At the r²SCAN level, AlSiP in P3m1 (remark: signs depend on the cell's orientation) shows an electronic term of the EO tensor element r33 of 1.73 pm/V, an electronic term of the EO tensor element r13 of -0.43 pm/V, an electronic term of the EO tensor element r51 of -0.43 pm/V and an electronic term of the EO tensor element r22 of -0.52 pm/V.